First-principles data

Task: estimate the linear response in r2SCAN result for V<sub>2</sub>SiC [#194].
Answer: electron-phonon coupling constant 0.28